Calculated properties

With r2SCAN+rVV10, we obtain for Tl3Y2CrSe6 (space group C2/m, monoclinic) an energy above hull of 42 meV/atom, a cohesive energy of 4.25 eV/atom, a density of 6.82 g/cm³ and a formation energy with spin-orbit coupling of -1.234 eV/atom.